Computed values

MgW4Ir5 in P4/mmm by r2SCAN → optical absorption per unit volume of a small spherical particle in water between 400 and 700 nm 9.5 μm²/μm³, optical absorption per unit volume of a small spherical particle in water between 700 and 1350 nm 4.6 μm²/μm³
Nb3Re2N6 in P-6m2 by r2SCAN → mean atomic volume 10.3 Å^3/atom